Calculated properties

| formula | space group | theory | remark | result |
|---|---|---|---|---|
| TiO2 | P3121 | rigid-ion Morse (force field) | - | volume of the conventional unit cell (9 atoms) 172.7 Å³ |
| RuRhPt2Al4 | P4mm | r2SCAN | - | unit-cell volume 110.2 Å³; number of atoms in the cell 8 |
| AlB7N8 | P-6m2 | PBE+D3(BJ) | - | unit cell volume 158.6 Å³; number of atoms in the cell 16 |
| PaMn2 | I4/mmm | r2SCAN | - | volume of the unit cell 110.6 Å³; number of formula units Z 2 |
| Y2SiWO8 | I-4 | HSE06 | - | unit-cell volume 277.9 Å³; number of formula units Z 2 |
| Pt13Cr3 | Amm2 | r2SCAN | not the ground state | cell volume 479.8 Å³; number of formula units Z 2 |
| Pb3S2Te | I4/mmm | PBE | - | unit cell volume (Z = 2) 359.6 Å³ |
| Pb5S4Se | R-3m | PBEsol | - | conventional cell volume (hexagonal axes) 786.6 Å³; number of formula units Z 3 |
| Mn2PdNiSb2 | P-62m | PET-OMat-S (machine-learned potential) | - | volume of the unit cell 315.2 Å³; number of formula units Z 3 |
| Zn2HgMgTe4 | P3m1 | r2SCAN | - | unit cell volume 252.4 Å³; number of atoms in the cell 8 |
| HfV3P2 | I4mm | HSE06 | - | conventional cell volume 165.6 Å³; number of atoms in the cell 12 |
| Sb3AsTe6 | Cm | r2SCAN+D4 | - | unit-cell volume 640.0 Å³; number of formula units Z 2; volume per atom 32.00 Å³ |